First-principles data

Q: What does vdW-DF give for MoSi₂C₃ in P3m1?
A: The volume per atom is 11.7 Å^3/atom.

Q: What does r2SCAN+rVV10 give for Si(100) covered by ZnGa₂Se₄(100)?
A: The work of separation W_sep is 1.33 J/m2, the shortest distance across the interface is 2.27 Å and the potential step due to the interface dipole is 0.926 eV.